Crystal; Functional; Remark; Result; measured
Pm-3m VTc(110) on P42/nmc HfO2(100); r2SCAN+rVV10 with HSE06 band edges; this method failed a lab check: a barrier's change between two metals on one substrate; "n-type barrier height 1.54 eV; p-type barrier height 4.76 eV"; -
cubic FeNi₃(110)/cubic BeSe(110); r2SCAN+rVV10 with HSE06 band edges; this method failed a lab check: a barrier's change between two metals on one substrate; "n-type barrier height 1.81 eV; p-type barrier height 1.53 eV"; -
LuSi/ZnO(0001) contact; r2SCAN with HSE06 band edges; this method failed its lab check; "n-type barrier height -0.95 eV; p-type barrier height 3.45 eV"; -
4H-structured SiC(101̄0) covered by Cu(111); r2SCAN+rVV10 with HSE06 band edges; -; n-type barrier height 1.73 eV; Cu on SiC (6H): Schottky barrier for electrons 1.26 eV ((0001) face, laterally homogeneous, image-force corrected, I/V)
cubic HfN(100)/fluorite CaF₂(111); r2SCAN+rVV10 with HSE06 band edges; this method failed a lab check: a barrier's change between two metals on one substrate; "n-type barrier height 1.31 eV; p-type barrier height 8.18 eV"; -
PbO(001) covered by Os(0001); r2SCAN+rVV10 with HSE06 band edges; -; n-type barrier height 0.68 eV; -
orthorhombic PtSi(100)/orthorhombic MoO₃(100); r2SCAN+rVV10 with HSE06 band edges; this method failed a lab check: a barrier's change between two metals on one substrate; "n-type barrier height 0.24 eV; p-type barrier height 2.96 eV"; -
1T-PdTe₂(0001)/hexagonal WSe₂(0001); r2SCAN+rVV10 with HSE06 band edges; this method failed a lab check: a barrier's change between two metals on one substrate; "n-type barrier height 1.06 eV; p-type barrier height 0.36 eV"; -
Pm-3m ScPt(110) on Pn-3m SiC2N4(110); r2SCAN+rVV10 with HSE06 band edges; this method failed a lab check: a barrier's change between two metals on one substrate; "n-type barrier height 2.95 eV; p-type barrier height 2.61 eV"; -
ZrRuSi/ZnS(110) contact; r2SCAN with HSE06 band edges; this method failed its lab check; "n-type barrier height 1.26 eV; p-type barrier height 2.10 eV"; -
Ta/AlN(0001) contact; r2SCAN with HSE06 band edges; this method failed its lab check; "n-type barrier height 2.66 eV; p-type barrier height 2.95 eV"; -
Ti₂N/Ge(100) contact; r2SCAN with HSE06 band edges; this method failed its lab check; "n-type barrier height 0.55 eV; p-type barrier height 0.11 eV"; -
Lu3Si5 on AlGaAs2(001); r2SCAN with HSE06 band edges; "this method failed a lab check: a barrier's change between two contacts on one III–V crystal; this method failed a lab check: a barrier's change between two nitrides or other such compounds on Si or Ge"; "n-type barrier height 0.386 eV; p-type barrier height 1.35 eV"; -
cubic LuS(100)/tetragonal ZnGa₂S₄(100); r2SCAN+rVV10 with HSE06 band edges; this method failed a lab check: a barrier's change between two metals on one substrate; "n-type barrier height 0.753 eV; p-type barrier height 2.82 eV"; -
TiAl₃/Ge(111) contact; r2SCAN with HSE06 band edges; this method failed its lab check; "n-type barrier height 0.58 eV; p-type barrier height 0.08 eV"; -
MnSi/Si(111) contact; r2SCAN with HSE06 band edges; this method failed its lab check; "n-type barrier height 0.42 eV; p-type barrier height 0.70 eV"; MnSi on Si: Schottky barrier for electrons 0.76 eV ((100) face, n-type Si, polycrystalline silicide)
cubic TaC(100)/tetragonal AgYTe₂(001); r2SCAN+rVV10 with HSE06 band edges; this method failed a lab check: a barrier's change between two metals on one substrate; "n-type barrier height 0.487 eV; p-type barrier height 0.950 eV"; -
Pm-3m RuAl(110) on Pmmn CrSBr(001); r2SCAN+rVV10 with HSE06 band edges; this method failed a lab check: a barrier's change between two metals on one substrate; "n-type barrier height 0.36 eV; p-type barrier height 1.37 eV"; -
tetragonal VNi₃(101)/chalcopyrite CaGeN₂(110); r2SCAN+rVV10 with HSE06 band edges; this method failed a lab check: a barrier's change between two metals on one substrate; "n-type barrier height 1.39 eV; p-type barrier height 2.62 eV"; -
Ir₂Si/F-terminated diamond(100) contact; r2SCAN with HSE06 band edges; this method failed its lab check; "n-type barrier height 1.95 eV; p-type barrier height 3.35 eV"; -
fcc Pt(100)/tetragonal Ba₃In₂O₆(001); r2SCAN+rVV10 with HSE06 band edges; this method failed a lab check: a barrier's change between two metals on one substrate; "n-type barrier height 0.130 eV; p-type barrier height 1.99 eV"; -
CsCl-type HoHg(100)/scheelite CaWO₄(001); r2SCAN+rVV10 with HSE06 band edges; "this method failed a lab check: a barrier's change between two metals on one substrate; 4f levels left out"; "n-type barrier height 0.872 eV; p-type barrier height 4.71 eV"; -
WN/6H-SiC(0001) contact; r2SCAN with HSE06 band edges; this method failed its lab check; "n-type barrier height 0.58 eV; p-type barrier height 2.33 eV"; WN on SiC (4H): Schottky barrier for electrons 0.91 eV (n-type, before anneal)
bcc Ta(100)/cubic CaTe(100); r2SCAN+rVV10 with HSE06 band edges; this method failed a lab check: a barrier's change between two metals on one substrate; "n-type barrier height 0.121 eV; p-type barrier height 1.90 eV"; -